Calculated properties

## hexagonal Hf₃SnN₂ [P6₃/mmc]
r²SCAN results
states at the Fermi level: 0.24 per eV per atom

## hexagonal Ni₂HfSb [P6₃/mmc]
r²SCAN results
phonon-limited resistivity at 300 K: 47.0 μΩ cm

## NbCoSn half-Heusler, mobile electrons
r2SCAN+SOC results
remark: The undoped crystal's own electrons and holes change the coefficient by 10 μV/K or more up to 10¹⁹ per cm³ at 900 K, and the second set's often at heavier doping and lower temperature too. Those values hang on the gap, and on giving electrons and holes the same relaxation time. HSE06 gives these bands a gap of 1.41 eV
Seebeck coefficient at 900 K (doping 1e+18 per cm³): -365 μV/K
Seebeck coefficient at 900 K (doping 1e+19 per cm³): -592 μV/K
Seebeck coefficient at 900 K (doping 1e+20 per cm³): -406 μV/K
Seebeck coefficient at 900 K (doping 1e+21 per cm³): -217 μV/K

## tetragonal AgCdHgGaTe₄ [I-4]
r²SCAN results
volume: 33.0 Å³/atom

## monoclinic ordered W₀.₆Mo₀.₄N [Cm], +0.5% biaxial strain in the (001) plane
r²SCAN results
density of states within about 0.2 eV of the Fermi level: 0.517 states/eV per atom
energy relative to the unstrained cell: 0.917 meV/atom
mean in-plane stress, positive in tension: 3.141 GPa

## tetragonal TlCu₄S₃ [P4/mmm]
r²SCAN results
states at Fermi level with spin-orbit coupling: 0.46 per eV per atom

## TlAlCr2O8 [C2/m]
r²SCAN results
electron density of states mass: 3.8 m_e
effective density of conduction states at 300 K: 1.9e+20 per cm³
distance to the next conduction band: 0.20 eV
hole mass: 2.6 m_e
hole density of states mass: 9.0 m_e
effective density of valence states at 300 K: 6.8e+20 per cm³

## film of monoclinic HfO₂(11-1) on cubic ZrN(100)
r2SCAN+rVV10 results
remark: carriers leaked into the film; an idealized interface; this method failed its lab check
inverse interface capacitance with frozen ions: -1.0 m²/F
added equivalent oxide thickness with frozen ions: -0.4 Å

## triclinic ordered Hf₀.₅Ti₀.₅O₂ [P1], mobile electrons
HSE06+SOC results
remark: The electrons are so heavy that they may hop rather than move in bands, which the calculation assumes
highest power factor over relaxation time (300 K): 6.7 ×10¹⁰ W/(m K² s)
highest power factor over relaxation time (600 K): 8.9 ×10¹⁰ W/(m K² s)
highest power factor over relaxation time (900 K): 10 ×10¹⁰ W/(m K² s)

## orthorhombic Sr₃Cu₄Sb₄ [Immm]
r²SCAN results
interband ε2 (0.5 eV): 4.7
interband ε2 (0.75 eV): 4.0
interband ε2 (1 eV): 7.3
interband ε2 (1.25 eV): 8.1
interband ε2 (1.5 eV): 8.5
interband ε2 (2 eV): 15

## La2Co3Si5 [Ibam]
r²SCAN results
bulk modulus: 126 GPa

## C2/m Al2O3(100) on I-42d MgSiAs2(100)
r2SCAN+rVV10 results
work of separation: 0.630 J/m²
shortest distance across: 1.80 Å
interface dipole: -1.58 eV

## monoclinic Y₂ZnGe [P2₁/m]
r²SCAN results
volume: 23.3 Å³/atom

## Cu3Ni4ScO12 [Im-3]
r²SCAN results
shear modulus: 97 GPa
Young's modulus: 255 GPa

## tetragonal CoNiPt₆ [P4/mmm]
r²SCAN results
resistivity times mean free path along worst axis: 7.40 ×10⁻¹⁶ Ω m²
spin polarisation of current: 25 %

## film of fcc Au(110) on tetragonal PbF₄(001), fit 2
r2SCAN+rVV10 results
remark: this method failed a lab check: work of separation
work of separation: 0.995 J/m²